DFT results

r2SCAN-L run on InNb₃ in P4/mmm finished: unit cell volume = 75.87 Å³, number of formula units Z = 1
PET-MAD-S 1.6 (machine-learned potential) run on rock salt AsSc in Fm3̄m finished: unit cell volume = 165.0 Å³, number of atoms in the cell = 8